Formula  Space group  System  Method  Remark  Result
tetragonal GaMoO₄F  P4/nmm, no. 129  at 8 gigapascals  r2SCAN  -  lowest zone-center optical phonon frequency (negative if imaginary) -138.3 cm-1
tetragonal RaAuSeF  P4/nmm, no. 129  cell parameters taken from RaAuSF  r2SCAN  -  lowest zone-center optical phonon frequency (negative if imaginary) -57.10 cm-1
LaInCN2O2  P3m1  on the lattice of LaYCN2O2  PBEsol  -  lowest zone-center optical phonon frequency (negative if imaginary) 78.23 cm-1; ⟨ε∞⟩ 4.944; static refractive index n(0) averaged over directions 2.223; birefringence (ne − no) 0.365
zinc silicate-III  Pnma, no. 62  -  HSE06  -  lowest zone-center optical phonon frequency (negative if imaginary) 70.13 cm-1
orthorhombic CoVO₃ (cobalt vanadium oxide)  Cmcm, no. 63  -  HISS  -  lowest zone-center optical phonon frequency (negative if imaginary) 84.32 cm-1
orthorhombic intermetallic Ca₂Bi₃  Immm, no. 71  -  r2SCAN  -  lowest zone-center optical phonon frequency (negative if imaginary) 36.28 cm-1
Ti2GeC  R3m  -  HSE06  -  lowest zone-center optical phonon frequency (negative if imaginary) 121.8 cm-1
tetragonal barium aluminum niobate (Ba₂AlNbO₆)  P4/mmm, no. 123  -  PBEsol  -  lowest zone-center optical phonon frequency (negative if imaginary) 56.47 cm-1
tetragonal intermetallic Nb₂VRh  P4/mmm, no. 123  -  PET-OMAD-S (machine-learned potential)  -  lowest zone-center optical phonon frequency (negative if imaginary) 114.5 cm-1
V2GaC  P63/mmc  +3.6% uniaxial strain along [11-20]  PBEsol  -  lowest zone-center optical phonon frequency (negative if imaginary) 99.17 cm-1
LaCoNiB2  I-4m2  -  PBEsol  -  lowest zone-center optical phonon frequency (negative if imaginary) 124.8 cm-1; ab-plane electron-phonon resistivity at room temperature 20.28 uOhm cm; phonon-limited electrical resistivity ρc at room temperature 11.14 uOhm cm; λ 0.249; electronic mean free path ℓ at room temperature 9.145 nm
tetragonal VGeSb  I4mm, no. 107  -  LDA  -  lowest zone-center optical phonon frequency (negative if imaginary) 140.9 cm-1
cubic intermetallic PuRh₃  Pm3̄m, no. 221  biaxially strained by +2.4% in the (111) plane  PET-OMat-S (machine-learned potential)  -  lowest zone-center optical phonon frequency (negative if imaginary) 92.50 cm-1
hexagonal intermetallic Ti₂RuPdGa₂  P6̄m2, no. 187  at 12 gigapascals  r2SCAN  -  lowest zone-center optical phonon frequency (negative if imaginary) 29.63 cm-1
Mg4Zn2S4TeSe  Cm  +4.5% shear strain between [001] and [010]  PET-OMat-S (machine-learned potential)  -  lowest zone-center optical phonon frequency (negative if imaginary) 60.19 cm-1
monoclinic Ga₃BNSb₃  Cm, no. 8  -  PBEsol  -  lowest zone-center optical phonon frequency (negative if imaginary) 35.62 cm-1
Al3P2As  C222  -  PBEsol  -  lowest zone-center optical phonon frequency (negative if imaginary) 100.0 cm-1; ⟨ε∞⟩ 8.691; lattice thermal conductivity at room temperature, averaged over x, y and z 36.41 W m⁻¹ K⁻¹; lattice thermal conductivity (κxx + κyy + κzz)/3 at room temperature with one isotope per element 36.41 W m⁻¹ K⁻¹; static refractive index n(0) averaged over directions 2.948
rhombohedral HfNb₂C₂ (hafnium niobium carbide)  R3̄m, no. 166  -  PET-MAD-S 1.6 (machine-learned potential)  -  lowest zone-center optical phonon frequency (negative if imaginary) 97.79 cm-1
orthorhombic ordered AgSn₀.₅Ge₀.₅Te₂  Fmm2, no. 42  -  r2SCAN  -  lowest zone-center optical phonon frequency (negative if imaginary) 28.01 cm-1
orthorhombic lithium stannate (Li₂SnO₃)  Cmmm, no. 65  -  rigid-ion Morse (force field)  -  lowest zone-center optical phonon frequency (negative if imaginary) 178.0 cm-1
MoAgCu2  Pmm2  -  PET-OMAD-S (machine-learned potential)  -  lowest zone-center optical phonon frequency (negative if imaginary) 30.27 cm-1
tetragonal intermetallic TiAu₄  I4/m, no. 87  -  MACE-MPA-0 (machine-learned potential)  -  lowest zone-center optical phonon frequency (negative if imaginary) 58.13 cm-1
NaZnSb  P63mc  -  PBEsol  -  lowest zone-center optical phonon frequency (negative if imaginary) 76.48 cm-1
SnPt4S3Se7  P3m1  -  GFN1-xTB (tight binding)  -  lowest zone-center optical phonon frequency (negative if imaginary) -174.9 cm-1
cubic Cu₆Al₂B (copper aluminum boride)  Fm3̄m, no. 225  -  PBEsol  -  lowest zone-center optical phonon frequency (negative if imaginary) 103.9 cm-1
trigonal In₅GaP₅As  P3m1, no. 156  biaxially strained by +2% in the (112̄0) plane  PBEsol  -  lowest zone-center optical phonon frequency (negative if imaginary) 32.39 cm-1
wurtzite Si₀.₅Ge₀.₅  P6₃mc, no. 186  strained +3.6% in shear between [112̄0] and [0001]  LDA  -  lowest zone-center optical phonon frequency (negative if imaginary) 66.75 cm-1
RhNi3  I4/mmm  -  HSE06  doubtful: the cell isn't fully relaxed  lowest zone-center optical phonon frequency (negative if imaginary) 150.9 cm-1
tetragonal ordered Cs₀.₅Rb₁.₅S  P4̄m2, no. 115  -  PBEsol  -  lowest zone-center optical phonon frequency (negative if imaginary) 43.75 cm-1; ⟨ε∞⟩ 3.368; static refractive index n(0) averaged over directions 1.835
rhombohedral ordered HgSe₀.₈Te₀.₂  R3m, no. 160  -  PET-OMat-S (machine-learned potential)  -  lowest zone-center optical phonon frequency (negative if imaginary) 16.70 cm-1
monoclinic Ca₃Cd₂Sb₄ (calcium cadmium antimonide)  C2/m, no. 12  -  r2SCAN  -  lowest zone-center optical phonon frequency (negative if imaginary) 43.86 cm-1
B1 lead(II) selenide  -  biaxially strained by -0.5% in the (110) plane  r2SCAN+rVV10  -  lowest zone-center optical phonon frequency (negative if imaginary) 43.11 cm-1